Simulation summary

CsNaTe (P4/nmm, tetragonal), iodine on the tellurium site by r²SCAN+rVV10 with HSE06 band edges => (0/+1) level relative to the valence band maximum 2.84 eV, (0/+1) level's depth below the conduction band minimum 0.06 eV
AgCuGa2Se4 (I-4), Sr on Ag's site by r²SCAN with HSE06 band edges => (0/+1) level relative to the valence band maximum 1.30 eV, (0/+1) level's depth below the conduction band minimum 0.01 eV
wurtzite ZnO (P63mc), S on O's site next to a vacancy of Zn by PBE0 (remark: S_O–v_Zn can rearrange into a lower defect) => (0/+1) level relative to the valence band maximum 1.42 eV, (−2/0) level relative to the valence band maximum 2.05 eV
In8As7P (F-43m), O on P's site by DD-RSH-CAM (remark: further charges may be stable) => (0/+1) level relative to the valence band maximum 0.58 eV, (0/+1) level's depth below the conduction band minimum 0.00 eV
ZnInGaO4 (R3m, rhombohedral), phosphorus on the oxygen site, site 3a at 0 0 0.1 by hybrid DFT (HSE06) (remark: further charges may be stable) => (+1/+3) level relative to the valence band maximum 1.96 eV, (+1/+3) level's depth below the conduction band minimum 1.07 eV, (−1/+1) level relative to the valence band maximum 2.99 eV, (−1/+1) level's depth below the conduction band minimum 0.04 eV
C2H10As2N2O4 (C2/c, monoclinic), vacant hydrogen site, site 8f at 0.15 0.19 0.95 by hybrid DFT (HSE06) => (−1/+1) level relative to the valence band maximum 1.24 eV, (−1/+1) level's depth below the conduction band minimum 3.53 eV
β-Si3N4, hafnium on the silicon site neighboring magnesium on the silicon site by hybrid DFT (HSE06) (remark: the host may rearrange around Hf_Si–Mg_Si(+1)) => (0/+1) level relative to the valence band maximum 0.21 eV, (0/+1) level's depth below the conduction band minimum 5.57 eV
Nb3Sb2Te5 (I-43m, cubic), iodine on the tellurium site, site 12d at 0.25 0.5 0 by hybrid DFT (HSE06) => (0/+1) level relative to the valence band maximum 1.25 eV, (0/+1) level's depth below the conduction band minimum 0.00 eV
CaHfTi2O7 (P-1), O vacancy, site 2i at 0.07 0.22 0.79 by r²SCAN with HSE06 band edges (remark: further charges may be stable) => (+1/+2) level relative to the valence band maximum 3.72 eV, (+1/+2) level's depth below the conduction band minimum 0.91 eV, (0/+1) level relative to the valence band maximum 4.44 eV, (0/+1) level's depth below the conduction band minimum 0.19 eV
a-In–O (40 at.% In and 60 at.% O), silver on the indium site, mean over sites by hybrid DFT (HSE06) (remark: this method failed its lab check; a learned potential made the glass) => (−1/0) level relative to the valence band maximum 1.47 eV, (−1/0) level's depth below the conduction band minimum 0.65 eV
Sr3Al2P4 (C2/c, monoclinic), vacant aluminum site by r²SCAN with HSE06 band edges (remark: further charges may be stable) => (+1/+3) level relative to the valence band maximum 0.42 eV, (+1/+3) level's depth below the conduction band minimum 1.55 eV, (−3/+1) level relative to the valence band maximum 0.92 eV, (−3/+1) level's depth below the conduction band minimum 1.06 eV
TeSeO4 (Cc), N on O's site, site 4a at 0.19 0.39 0.18 by r²SCAN with HSE06 band edges (remark: further charges may be stable) => (−1/+1) level relative to the valence band maximum 0.96 eV, (−1/+1) level's depth below the conduction band minimum 3.23 eV
ScGeSbO6 (P42nm), Ge on Sb's site by hybrid DFT (HSE06) (remark: further charges may be stable) => (−1/0) level relative to the valence band maximum 0.67 eV, (−1/0) level's depth below the conduction band minimum 3.12 eV
AlN, boron on the aluminum site neighboring gallium on the aluminum site by DFT (r2SCAN) => (0/+1) level relative to the valence band maximum 0.05 eV
CsAgO (I4/mmm, tetragonal), vacant cesium site by r²SCAN+rVV10 with HSE06 band edges (remark: further charges may be stable) => (−1/0) level relative to the valence band maximum 0.63 eV, (−1/0) level's depth below the conduction band minimum 2.11 eV
CsNbB2O6 (Pmn21), O vacancy, site 2a at 0 0.94 0.39 by r²SCAN with HSE06 band edges (remark: further charges may be stable) => (+1/+2) level relative to the valence band maximum 3.49 eV, (+1/+2) level's depth below the conduction band minimum 1.33 eV
Mg3HgTe4 (P-43m), Hg vacancy by r²SCAN+rVV10 with HSE06 band edges => (−2/−1) level relative to the valence band maximum 1.11 eV, (−2/−1) level's depth below the conduction band minimum 0.87 eV
Al4SnSe7 (Pc, monoclinic), selenium on the aluminum site by hybrid DFT (HSE06) => (+2/+3) level relative to the valence band maximum 0.25 eV, (+2/+3) level's depth below the conduction band minimum 2.96 eV, (+1/+2) level relative to the valence band maximum 0.36 eV, (+1/+2) level's depth below the conduction band minimum 2.85 eV, (0/+1) level relative to the valence band maximum 0.91 eV, (0/+1) level's depth below the conduction band minimum 2.30 eV
ordered Mg0.125Cd0.875O (P3m1, trigonal), aluminum on the magnesium site by r²SCAN with HSE06 band edges (remark: Its formation energy is below zero at every Fermi level, so either the crystal takes up this defect in bulk, or a competing phase that would limit it isn't listed) => (0/+1) level relative to the valence band maximum 1.44 eV, (0/+1) level's depth below the conduction band minimum 0.02 eV
hexagonal La2O3 (P-3m1), Mg on La's site by r²SCAN with HSE06 band edges (remark: further charges may be stable) => (−1/+1) level relative to the valence band maximum 1.20 eV, (−1/+1) level's depth below the conduction band minimum 4.09 eV
α-Zn2V2O7, molybdenum on the vanadium site by DD-RSH-CAM (remark: further charges may be stable) => (0/+1) level relative to the valence band maximum 3.41 eV
MgAl2S4 (R-3m), Al on S's site by DD-RSH-CAM => (+1/+3) level relative to the valence band maximum 2.04 eV, (+1/+3) level's depth below the conduction band minimum 1.71 eV, (−3/−1) level relative to the valence band maximum 3.17 eV, (−3/−1) level's depth below the conduction band minimum 0.58 eV
Li2Pt(IO3)6 (P3, trigonal), sulfur on the oxygen site, site 3d at 0.53 0.39 0.32 by hybrid DFT (HSE06) => (+1/+2) level relative to the valence band maximum 1.58 eV, (+1/+2) level's depth below the conduction band minimum 1.96 eV, (0/+1) level relative to the valence band maximum 1.73 eV, (0/+1) level's depth below the conduction band minimum 1.81 eV
ordered Sb2Se2.25S0.75 (P-1, triclinic), vacant sulfur site, site 2i at 0.18 0.94 0.12 by DD-RSH-CAM (remark: further charges may be stable) => (0/+2) level relative to the valence band maximum 1.01 eV, (0/+2) level's depth below the conduction band minimum 0.43 eV, (−2/0) level relative to the valence band maximum 1.09 eV, (−2/0) level's depth below the conduction band minimum 0.35 eV
Cd2ZnSe2S (Cmc21, orthorhombic), hydrogen at an interstitial site by hybrid DFT (HSE06) => (−1/+1) level relative to the valence band maximum 1.81 eV, (−1/+1) level's depth below the conduction band minimum 0.21 eV
SnGeO4 (I41md), interstitial Ge by hybrid DFT (HSE06) (remark: further charges may be stable) => (+2/+4) level relative to the valence band maximum 1.97 eV, (+2/+4) level's depth below the conduction band minimum 1.09 eV, (+1/+2) level relative to the valence band maximum 3.00 eV, (+1/+2) level's depth below the conduction band minimum 0.06 eV, (0/+1) level relative to the valence band maximum 3.04 eV, (0/+1) level's depth below the conduction band minimum 0.01 eV
scheelite-type SrCrO4, vacant chromium site by r²SCAN with HSE06 band edges => (−1/0) level relative to the valence band maximum 3.43 eV, (−1/0) level's depth below the conduction band minimum 0.42 eV, (−2/−1) level relative to the valence band maximum 3.75 eV, (−2/−1) level's depth below the conduction band minimum 0.10 eV
Na2PtSe2 (Cmc21, orthorhombic), nitrogen on the selenium site, site 4a at 0 0.05 0.26 by r²SCAN with HSE06 band edges => (0/+1) level relative to the valence band maximum 0.17 eV, (0/+1) level's depth below the conduction band minimum 1.66 eV, (−1/0) level relative to the valence band maximum 1.46 eV, (−1/0) level's depth below the conduction band minimum 0.37 eV
BaAl(BO3)F2 (P-62c, hexagonal), silicon on the aluminum site by hybrid DFT (HSE06) => (−1/+1) level relative to the valence band maximum 6.42 eV, (−1/+1) level's depth below the conduction band minimum 1.89 eV
cubic Y2O3 (Ia-3), Ge on Y's site next to N on O's site by hybrid DFT (HSE06) (remark: Ge_Y–N_O(+5) may not be converged) => (+4/+5) level relative to the valence band maximum 0.31 eV, (+4/+5) level's depth below the conduction band minimum 5.35 eV
Nb2P4O15 (P21, monoclinic), fluorine on the oxygen site, site 2a at 0.16 0.21 0.32 by r²SCAN with HSE06 band edges (remark: further charges may be stable) => (0/+1) level relative to the valence band maximum 3.88 eV
Ag2InBS4 (I-4, tetragonal), sulfur on the indium site by hybrid DFT (HSE06) (remark: further charges may be stable) => (−1/0) level relative to the valence band maximum 0.71 eV, (−1/0) level's depth below the conduction band minimum 1.44 eV, (−3/−1) level relative to the valence band maximum 1.74 eV, (−3/−1) level's depth below the conduction band minimum 0.41 eV